Calculated properties

With r²SCAN+rVV10, we obtain for Rh7ReSe36Cl24 (P1) a crystallographic density Dx of 4.32 g cm⁻³, an energy relative to the most stable decomposition products of 18 meV atom⁻¹ and a cohesive energy per atom of 3.07 eV atom⁻¹.
With r2SCAN, we obtain for IrAg2Zn5 (I4/mmm) (remark: metallic, and in good metals electrons carry most of the heat) a ratio of bulk modulus to shear modulus of 2.73, a longitudinal sound velocity vL of 4.30 km s⁻¹, a transverse elastic wave velocity vt of 2.13 km s⁻¹, an average sound speed v_avg of 2.40 km s⁻¹, a T_Debye of 292 K and an amorphous limit of the lattice thermal conductivity of 0.80 W/m·K.
Calculations on C12H12N2O16Yb2 (P-1) with r²SCAN+rVV10 yield a magnetic moment per atom of 0.00 μ_B/atom.
Calculations on Fr3(B12H12)Cl (R-3m) with r²SCAN shifted to the HSE06 gap yield a n⊥c (λ = 589 nm) of 1.79 and a refractive index n in the crystallographic c direction at λ = 589 nm of 1.78.
Calculations on Pt3HgO6 (Cmmm) with r²SCANh yield an enthalpy of formation of -0.62 eV atom⁻¹.
With r²SCAN+rVV10, we obtain for alpha-gallium monotelluride an average Bader volume of Ga of 19.2 Å3 and an average Bader volume of Te of 41.7 Å3.
Calculations on Al2MoTi5C4 (P-3m1) with AM05 yield a density of states within about 0.4 eV of the Fermi energy of 0.349 states/eV per atom.
Calculations on AlCuLa6 (I4/mmm) with r2SCAN yield a magnetic moment per atom of 0.00 μ_B/atom.
Calculations on SrAg2GaF8 (P2/m) with r²SCAN + SOC yield a magneto-crystalline anisotropy energy E_MCA of 0.076 meV per magnetic atom and a total spin magnetisation (μ₀M_spin) of 0.07 T.
Calculations on Ag4MnTe4 (I-42m) with r²SCAN+rVV10 (remark: without LO-TO splitting) yield a highest Γ-point phonon frequency of 172 cm^-1.
Calculations on GaCdON (Pca2_1) with r²SCAN+rVV10 yield a shear modulus μ of 52 GPa and an E of 140 GPa.
Calculations on BeZnI4 (Pnma) with HSE06 yield a calculated bandgap energy of 3.56 eV.
With r²SCAN with HSE06 band edges, we obtain for Mg on Sc's site in Sc4In2O9 (P-3c1) (site 4d at 1/3 2/3 0.31) (remark: further charges may be stable) a zero-phonon energy for electron capture at a centre of charge 0 of 4.49 eV, a lattice relaxation energy for electron capture by the 0 charge state of 1.12 eV, a mean phonon energy ħω for electron capture at q = 0 of 55 meV, a lower-bound Huang-Rhys factor for capture of an electron by the defect with charge 0 of 20.2, a classical nonradiative multiphonon (NMP) barrier for electron capture in charge state 0 of 2.53 eV and a PL peak position for radiative electron capture by the 0 charge state of 3.37 eV.
With r2SCAN, we obtain for Ni9Ge2S2 (I-4m2) an avg. Bader charge (Ni) of 0.10 e, an avg. Bader charge (Ge) of 0.21 e and an avg. Bader charge (S) of -0.67 e.
Calculations on ordered Ga0.2Al0.8As (I-4) (temperature: 300) with Boltzmann equation in r²SCAN yield an isotropic average of the lattice thermal conductivity at 300 K at the r2SCAN level of 46.3 W/m·K, a worst-direction phonon thermal conductivity kph at 300 K (Boltzmann transport, r2SCAN) of 44.72 W/m·K, a highest-to-lowest directional ratio of lattice thermal conductivity κl at 300 K obtained by solving the BTE with r2SCAN force constants of 1.05, an average phonon linewidth-to-frequency ratio at 300 K from the Boltzmann transport equation with r2SCAN of 0.32 % and a Wigner coherence term as a fraction of the total lattice thermal conductivity at 300 K (r2SCAN, Boltzmann transport) of 0.27 %.
With r²SCAN+D3(BJ)+SOC, we obtain for a neutral Zn vacancy in Mg2ZnSb2 (P3m1) (45-atom cell, from the pure elements) (remark: doubtful: it includes the strain energy of another functional's geometry) a defect formation enthalpy ΔHf of 0.82 eV.